Y$_2$In [P6$_3$/mmc, #194], wavelength: 633, thickness: 10 / r²SCAN / average 400–700 nm optical absorption per particle volume for a small spherical nanoparticle in water: 18.8 μm² per μm³ / average 700–1350 nm optical absorption per particle volume for a small spherical nanoparticle in water: 5.44 μm² per μm³ / average interband ε$_2$ from 800 to 2500 nm: 23.3